Computed values

VTaCN in R3m, no. 160
functional: GGA-PBEsol
cell volume V (hexagonal axes, Z = 3): 118.0 Å³
volume per atom: 9.831 Å³